According to rev-vdW-DF2, CuMnSb in I-4m2 has a net magnetic moment of 0.00 μB/formula unit. According to HSE06+D3, O23 Pb24 Se1 in Amm2 has a net magnetic moment of 0.00 μB/formula unit. At the r2SCAN+U level, Cr1 O6 Sr2 Tc1 in I4/m shows a net magnetic moment of 1.0 μB/formula unit. At the r2SCAN+U level, Cr2 Cs1 Fe1 O8 in C2/m shows a net magnetic moment of 0.00 μB/formula unit. At the r2SCAN level, TbPdCu4 in F-43m (remark: 4f moments left out) shows a net magnetic moment of 0.00 μB/formula unit. According to HSE06, Ra2BaPoO6 in Fm-3m has a net magnetic moment of 0.00 μB/formula unit. At the LDA (VWN) level, As2 Pd1 U1 in P4/nmm shows a net magnetic moment of 0.00 μB/formula unit. At the r2SCAN level, LiBiS2 in I41/amd shows a net magnetic moment of 0.00 μB/formula unit. At the r2SCAN level, Cu3 O5 Si1 in P2₁/m (remark: the magnetic order is undecided) shows a net magnetic moment of 0.00 μB/formula unit. At the r2SCAN level, In1 O3 Sc1 in R3̄ shows a net magnetic moment of 0.00 μB/formula unit. At the r2SCAN level, LiPd2Sn in Fm-3m shows a net magnetic moment of 0.00 μB/formula unit. At the r2SCAN level, Ca2 O10 Pb1 Si2 Sn1 in P1̄ shows a net magnetic moment of 0.00 μB/formula unit. At the r2SCAN level, V3Re4Al in I4/mmm shows a net magnetic moment of 0.00 μB/formula unit. At the r2SCAN level, Al1 F5 Sr1 in P2₁2₁2₁ shows a net magnetic moment of 0.00 μB/formula unit. According to LDA, TiMnPt2 in I4/mmm (remark: other calculations of this phase find no net moment) has a net magnetic moment of 3.28 μB/formula unit. At the r2SCAN level, Ba1 F4 Po1 in I4/mcm shows a net magnetic moment of 0.00 μB/formula unit.